Calculated properties

Compound	Symmetry	Method	Result
PdPt4Zn	P-1	DFT (r2SCAN)	avg. Bader vol. (Pd) 14.0 Å^3; avg. Bader vol. (Pt) 16.4 Å^3; avg. Bader vol. (Zn) 10.1 Å^3
Sr2CuNiN2	Pmmm	DFT (r2SCAN)	avg. Bader vol. (Sr) 17.7 Å^3; avg. Bader vol. (Cu) 18.3 Å^3; avg. Bader vol. (Ni) 19.0 Å^3; avg. Bader vol. (N) 14.4 Å^3
Sn2AsTe	R-3m	r²SCAN+rVV10	avg. Bader vol. (Sn) 23.5 Å^3; avg. Bader vol. (As) 26.8 Å^3; avg. Bader vol. (Te) 34.6 Å^3
MgZn10In	Pmmm	DFT (r2SCAN)	avg. Bader vol. (Mg) 7.4 Å^3; avg. Bader vol. (Zn) 16.6 Å^3; avg. Bader vol. (In) 23.8 Å^3